Simulation summary

* TmP5 (P21/m), at 300 K: r²SCAN cubic-to-harmonic force ratio in percent at classical thermal displacements 16, four-phonon percentage of the total scattering rate of heat-carrying phonons 3, wave-like tunneling share of κ_L in percent 1